Calculated properties

1. beta-ZnP2, Al-for-Zn substitution (site 1 of 2), site fraction 1/8: r2SCAN+D3(BJ)-ATM+SOC ΔE_sub 0.4 eV
2. MgCd2Zn3Te6 (Pm), Hg-for-Zn substitution (site 3 of 3), site fraction 1/12: r2SCAN+D4 (remark: doubtful: it includes the strain energy of another functional's geometry) ΔE_sub 0.6 eV
3. BiNiF6 (R-3), Zn-for-Ni substitution, site fraction 1/4: PBEsol ΔE_sub -1.4 eV
4. stannite Ag2ZnSnS4, Nb-for-Ag substitution, site fraction 1/10: LDA (remark: doubtful: it includes the strain energy of another functional's geometry) ΔE_sub -0.4 eV
5. Hf2Pt2S3Se5 (P3m1), Ta-for-Hf substitution (site 2 of 2), site fraction 1/8: r2SCAN+D3(BJ) ΔE_sub 2.2 eV
6. Cu3Au-type PtCu3, Fe-for-Pt substitution, site fraction 1/8: MACE-MPA-0 (machine-learned potential) ΔE_sub 1.3 eV
7. NbRhCuIn (F-43m), Hf-for-Nb substitution, site fraction 1/8: HSE06 (remark: doubtful: it includes the strain energy of another functional's geometry) ΔE_sub -0.7 eV
8. InGeTe (R-3m), Al-for-In substitution, site fraction 1/8: rev-vdW-DF2 ΔE_sub -0.3 eV
9. NiGa4Al (I4/mcm), In-for-Ga substitution, site fraction 1/16: PBEsol ΔE_sub 0.5 eV
10. Sn2GeS2Se4 (P3m1), Ga-for-Sn substitution (next to 3 S and 3 Se), site fraction 1/8: rVV10 (remark: doubtful: it relaxed to a cell whose proportions differ from the given one's by over 8%) ΔE_sub 0.4 eV
11. Ga3Al3B2P8 (R3m), Se-for-P substitution (site 1 of 8), site fraction 1/24: SCAN+rVV10 (remark: doubtful: it includes the strain energy of another functional's geometry) ΔE_sub 0.5 eV
12. Pd2P (Fm-3m), Cu-for-Pd substitution, site fraction 1/16: r²SCAN ΔE_sub 0.5 eV